r2SCAN+rVV10 predicts that Ga2GeTe4 (R-3m) has a sliding energy barrier of 2.12 meV/Å² and a sliding barrier ΔE_slide (larger value if there are two inequivalent gaps) of 2.12 meV/Å². HSE06 predicts that a vacancy on the Cu sublattice (VCu) in enargite-type copper thiophosphate (site 2a at 0 0.15 0) has a (0/1-) thermodynamic transition level above the valence band edge of 0.11 eV and a (0/1-) thermodynamic transition level below the conduction band edge of 2.13 eV. HSE06+BSE predicts that La3LuO6 (P3m1) (+3.6% uniaxial strain along [0001], other dimensions held) (remark: doubtful) has an E_b (lowest direct exciton) of 0.577 eV and a refractive index at λ = 589 nm from the Bethe–Salpeter equation of 2.158. HSE06+SOC gives TlBiTe2 (R-3m) an intrinsic thermopower at 300 K of 53 uV/K, an intrinsic thermopower at 600 K of 10 uV/K and an intrinsic thermopower at 900 K of -3 uV/K. r2SCAN gives Pt4Cu3Si (I4/mmm) an incompressibility of 221 GPa. r2SCAN+rVV10 shifted to the HSE06 gap predicts that RaIn2Po4 (I422) has a calculated absorption onset relative to the band gap of 0.86 eV, a direct-transition absorption onset at α = 10 × 10⁴ cm⁻¹ of 2.05 eV, an α_direct at λ = 589 nm of 17 per μm and an ideal solar cell efficiency for a 0.5 μm thick absorber with direct absorption only of 11.2 %. r2SCAN predicts that Ta2Cr4Ge3C3 (C2/c) has a magnetic moment of 0.0 μ_B/atom. r2SCAN+rVV10 gives I4/mmm Bi2O2Te(112) on I4/mcm BaTe2(101) an ideal work of separation (W_sep) of 0.78 J m⁻² and a minimum interfacial distance of 2.64 Å.